First-principles data

Ba3Sr4O7 (Immm), Sr vacancy, site 4i at 0 0 0.43 by r2SCAN with HSE06 band edges (remark: further charges may be stable) => transition level above valence band (-1/-2) 0.67 eV, transition level below conduction band (-1/-2) 3.19 eV
CaMg6NiO8 (P4/mmm) by r2SCAN+U => vibrational free energy (50 K) 68 meV/atom, vibrational free energy (100 K) 67 meV/atom, vibrational free energy (200 K) 61 meV/atom, vibrational free energy (298 K) 49 meV/atom, vibrational free energy (600 K) -27 meV/atom, vibrational free energy (1000 K) -182 meV/atom